First-principles data

Task: estimate the DFT-r2SCAN result for wurtzite-derived magnesium germanium nitride (remark: signs depend on the cell's orientation).
Answer: optical-phonon contribution to the Pockels tensor element r33 1.14 pm/V, optical-phonon contribution to the Pockels tensor element r23 -0.64 pm/V, optical-phonon contribution to the Pockels tensor element r13 -0.57 pm/V, optical-phonon contribution to the Pockels tensor element r51 -0.47 pm/V and optical-phonon contribution to the Pockels tensor element r42 -0.41 pm/V

Task: estimate the DFT-r2SCAN result for YLuN2 in P-3m1 (at 12 GPa).
Answer: V/N 13 Å³/atom

Q: What does DFT-PBEsol give for vacancy-ordered double perovskite rubidium hexabromostannate in Fm-3m ((001) biaxial strain, ε = +1.5%)?
A: The total energy per atom referenced to zero strain is 0.695 meV atom⁻¹ and the half-trace of the in-plane stress tensor (compression negative) is 0.236 GPa.

Task: estimate the DFT-r2SCAN result for a Co5 Pt7(001) slab in Cm (CoPt2 termination above Co2Pt).
Answer: work function 5.2 eV

Task: estimate the DFT-PBEsol result for Cu1 Ga1 Te4 Zn2 in I-42m.
Answer: V/N 27 Å³/atom

Task: estimate the DFT-r2SCAN result for CePtGa3 in I4mm.
Answer: Ce-site μ_spin magnitude (incl. SOC) 0.92 μB

Q: What does HSE06+SOC give for n-type conduction in wurtzite zinc selenide?
A: The S at carrier concentration 1e+18 cm⁻³ and T = 900 K is -385 μV K⁻¹, the S at carrier concentration 1e+19 cm⁻³ and T = 900 K is -198 μV K⁻¹ and the S at carrier concentration 1e+20 cm⁻³ and T = 900 K is -66 μV K⁻¹.

Q: What does DFT-r2SCAN give for Ca1 La2 Zn1 in P4/mmm (+1.6% (100) biaxial strain, out-of-plane dimension fixed)?
A: The density of states within about 0.2 eV of the Fermi energy is 1.084 states/eV per atom, the average Fermi velocity is 2.587 10⁵ m/s, the total energy per atom referenced to zero strain is 3.069 meV atom⁻¹ and the half-trace of the in-plane stress tensor (compression negative) is 0.849 GPa.

Q: What does r2SCAN+rVV10 give for Ca1 Cl6 Sn1 in C2/m?
A: The electric field gradient Vzz at Ca is -1.97 ×10²¹ V/m², the quadrupole asymmetry parameter for calcium is 0.10, the magnitude of CQ(Ca) is 1.95 MHz, the highest NQR transition frequency for Ca is 0.417 MHz, the electric field gradient Vzz at Sn is 3.30 ×10²¹ V/m² and the quadrupole asymmetry parameter for tin is 0.27.

Q: What does DFT-PBEsol give for MnPd4Pt in C2/m (+3% biaxial strain in the (001) plane)?
A: The V/N is 15 Å³/atom.

Q: What does r2SCAN+rVV10 give for Al4Si4Te3S in Pm?
A: The volumetric mass density is 3.394 g/cm³, the avg. NN distance rNN is 2.446 Å, the length of lattice vector a is 6.779 Å, the lattice parameter b is 3.927 Å, the c-axis length is 11.89 Å and the lattice angle β of the conventional cell is 100.8 degrees.

Q: What does DFT-r2SCAN give for Cu4 Si3 Sr2 Zn1 in P-4m2 (remark: metallic, and in good metals electrons carry most of the heat)?
A: The Pugh ratio (K/G) is 1.85, the P-wave velocity VP is 5.18 km/s, the transverse sound velocity is 2.90 km/s, the average speed of sound is 3.23 km/s, the Debye temperature TD is 371 K and the κL,min is 0.91 W/(m·K).